ordered Cs0.25Rb0.75HSe (#1), under uniaxial strain of -2% in the [100] direction | MGGAC | computed min. direct gap 3.938 eV
AlCu2Ba (#166), (10-10) surface plane, 6.2 Å slab | GGA-PBEsol | ⟨d_NN⟩ 2.584 angstrom | slab thickness d between the centres of the outermost atoms 4.766 angstrom | minimum interatomic distance 2.339 angstrom